## GaPO4 (space group No. 82)
SevenNet-0 (machine-learned potential) results
cell volume: 188.8 Å³
number of formula units Z: 2

## Y3ZrO (space group Pm-3m)
LAK results
cell volume: 119.7 Å³
number of atoms in the cell: 5

## Mn2CoNi (space group P4/mmm)
SevenNet-l3i5 (machine-learned potential) results
cell volume (4 atoms): 47.63 Å³

## ordered Ba0.5Sr0.5Al2 (space group No. 44)
r2SCAN results
cell volume: 315.2 Å³
number of atoms in the cell: 12

## LaPTe (space group No. 62)
r2SCAN+D4 results
cell volume: 328.4 Å³
number of formula units Z: 4
volume per atom: 27.37 Å³

## GaAsS4 (space group I-4)
TM results
cell volume: 274.4 Å³
number of atoms in the cell: 12
volume per atom: 22.87 Å³

## BaMgPd2Ag2 (space group No. 164)
PET-OMAD-S (machine-learned potential) results
cell volume (6 atoms): 132.0 Å³

## CsCl-type NiMn
PBEsol results
cell volume (Z = 1): 23.62 Å³

## Ag2HfWO6 (space group No. 146)
SevenNet-l3i5 (machine-learned potential) results
cell volume (hexagonal axes, 30 atoms): 430.9 Å³
volume per atom: 14.36 Å³

## TaMoAsSb (space group Imm2)
r2SCAN results
cell volume: 149.8 Å³
number of atoms in the cell: 8

## BSe (space group No. 164)
r2SCAN+D3(BJ) results
cell volume (4 atoms): 64.88 Å³
volume per atom: 16.22 Å³

## pyrochlore Y2Hf2O7 (space group No. 227)
PBEsol results
cell volume: 1120 Å³
number of atoms in the cell: 88